DFT (r2SCAN) run on La2Ni4GaSb3 (P-4m2) finished: real part of the dielectric constant at a wavelength of 633 nm = 3.8, ε2 at 633 nm = 15
DFT (r2SCAN) run on La4IrPtAg2 (P2/m) finished: real part of the dielectric constant at a wavelength of 633 nm = -11, ε2 at 633 nm = 11
DFT (r2SCAN) run on orthorhombic Zn2Sn (Imm2, No. 44) finished: real part of the dielectric constant at a wavelength of 633 nm = -22, ε2 at 633 nm = 30
DFT (r2SCAN) run on tetragonal Ca2Pt4Ga3Ge (P-4m2, No. 115) finished: real part of the dielectric constant at a wavelength of 633 nm = -13, ε2 at 633 nm = 17
r²SCAN+rVV10 run on triclinic C18H16IS8 (P-1, No. 2) finished: real part of the dielectric constant at a wavelength of 633 nm = 5.1, ε2 at 633 nm = 1.3
DFT (r2SCAN) run on orthorhombic Ni5Ru (Cmmm, No. 65) finished: real part of the dielectric constant at a wavelength of 633 nm = -14, ε2 at 633 nm = 30
DFT (r2SCAN) run on tetragonal Ti2Cu3 (P4/nmm, No. 129) finished: real part of the dielectric constant at a wavelength of 633 nm = 4.2, ε2 at 633 nm = 24
DFT (r2SCAN) run on rhombohedral BaMg2Pd2Ga2 (R-3m, No. 166) finished: real part of the dielectric constant at a wavelength of 633 nm = -6.7, ε2 at 633 nm = 7.4